Simulation summary

Ca3 Pd8 Sn3 (Pm-3m); DFT (r2SCAN); magnetic moment 0.00 μB/formula unit
Fe3GeN (P-4m2); DFT (r2SCAN) (remark: the magnetic order is undecided); net moment 0.00 μB/formula unit